First-principles data

When ZrPo in P63/mmc is calculated with r2SCAN (remark: doubtful: the average over energy may be far from the value at the Fermi level itself, and can even change the other way), the DOS near E_F (about ±0.2 eV) is 0.270 states/eV per atom.
When Sr2CaMg3 (110) in P4/mmm (11.5-Å-thick slab) is calculated with PBEsol, the DOS near E_F (about ±0.2 eV) is 0.972 states/eV per atom.
We ran LDA on MgRuRhSi (110) in F-43m (10.5-Å-thick slab) and found that its DOS near E_F (about ±0.2 eV) is 0.535 states/eV per atom.
When MgZrPdAg in F-43m is calculated with WC, the DOS near E_F (about ±0.2 eV) is 0.775 states/eV per atom and the mean magnitude of the group velocity on the Fermi surface is 4.016 10⁵ m/s.
We ran LDA (VWN) on Mn2FeAl in P4/mmm and found that its DOS near E_F (about ±0.2 eV) is 0.888 states/eV per atom, its mean magnitude of the group velocity on the Fermi surface is 2.499 10⁵ m/s, its spin polarization near E_F is 10.06 % and its maximum atom-resolved spin moment is 1.775 μ_B.
When Zr2AgSi in P4/mmm (on the lattice of Zr2AgAl) is calculated with WC, the DOS near E_F (about ±0.2 eV) is 0.775 states/eV per atom and the mean magnitude of the group velocity on the Fermi surface is 3.748 10⁵ m/s.
We ran LDA on YScAgIn in F-43m and found that its DOS near E_F (about ±0.2 eV) is 0.978 states/eV per atom and its mean magnitude of the group velocity on the Fermi surface is 2.106 10⁵ m/s.
When TiTa2Mo in P4/mmm is calculated with WC, the DOS near E_F (about ±0.2 eV) is 1.364 states/eV per atom and the mean magnitude of the group velocity on the Fermi surface is 3.928 10⁵ m/s.
When MnAl in Pm-3m (ε_biax = +2% in the (111) plane, all other strains zero) is calculated with r2SCAN+SOC, the DOS near E_F (about ±0.2 eV) is 0.518 states/eV per atom, the maximum atom-resolved spin moment is 3.429 μ_B and the largest magnitude of the atomic orbital moment μ_L is 0.011 μ_B. Experiment gives unstrained MnAl (τ, P4/mmm) an ordered moment of 1.94 μB (for Mn).
When Mg2Ag2In (100) in P4/mbm (11.3-Å-thick slab) is calculated with BLYP (remark: doubtful), the DOS near E_F (about ±0.2 eV) is 0.342 states/eV per atom.
When HfPd in P4/nmm is calculated with LDA, the DOS near E_F (about ±0.2 eV) is 0.872 states/eV per atom.
We ran PBEsol on Zr4CN in Cmmm (biaxially strained by +1% in the (010) plane) and found that its DOS near E_F (about ±0.2 eV) is 0.628 states/eV per atom, its ΔE vs. the undeformed cell is 3.604 meV atom⁻¹ and its half-trace of the in-plane stress tensor (compression negative) is 3.568 GPa.
When WNi3In2 in P4/mmm is calculated with WC+SOC, the DOS near E_F (about ±0.2 eV) is 0.684 states/eV per atom.
We ran r2SCAN+rVV10 on WNi2Ag in P4/mmm and found that its DOS near E_F (about ±0.2 eV) is 0.548 states/eV per atom, its mean magnitude of the group velocity on the Fermi surface is 4.593 10⁵ m/s, its ħω_p (directional average) is 5.651 eV, its bare in-plane plasma frequency ω_p,ab is 5.839 eV, its unscreened plasma frequency along c is 5.254 eV and its orientationally averaged ρλ figure of merit is 8.877 10⁻¹⁶ Ω m².
When the (10-11) surface of NiSn in P6/mmm (11.4 Å film) is calculated with LDA, the DOS near E_F (about ±0.2 eV) is 0.627 states/eV per atom.
We ran PBEsol on HfTa2VC3 in R3m and found that its DOS near E_F (about ±0.2 eV) is 0.621 states/eV per atom.